ZrTi2Fe3 (P4/mmm) was studied in EAM (force field), where its average volume per atom equals 14.6 Å³/atom. orthorhombic Ta3Pb3C4Ge2 (Pmm2) was studied in PET-OMAD-S (machine-learned potential), where its average volume per atom equals 19.4 Å³/atom. rhombohedral ZnWF6 (R-3) was studied in MACE-MPA-0 (machine-learned potential), where its average volume per atom equals 14.8 Å³/atom. orthorhombic Li7Be4Mo9Si14N36 (Amm2) was studied in r2SCAN+rVV10, where its average volume per atom equals 9.5 Å³/atom. Within DFT-PBEsol, ZrSnS4 (P-4m2) is found to have an average volume per atom of 23.0 Å³/atom. trigonal CsLi17Nb18O36 (P-3) was studied in DFT (r2SCAN), where its average volume per atom equals 10.3 Å³/atom. Within DFT (r2SCAN), Y7Al2Te2 (Imm2) is found to have an average volume per atom of 28.7 Å³/atom. MgCu6Ge2 (P4/mmm) was studied in DFT (r2SCAN), where its average volume per atom equals 14.1 Å³/atom. Within DFT-PBEsol, orthorhombic Sr3Cd2O5 (Immm) is found to have an average volume per atom of 15.9 Å³/atom. SrAg3Ga (I4mm) was studied in DFT (r2SCAN), where its average volume per atom equals 22.6 Å³/atom. Ti2Ta4N3 (Cm) was studied in mBEEF, where its average volume per atom equals 12.6 Å³/atom. Within DFT (r2SCAN), orthorhombic CdAsP (Pna21) is found to have an average volume per atom of 25.5 Å³/atom.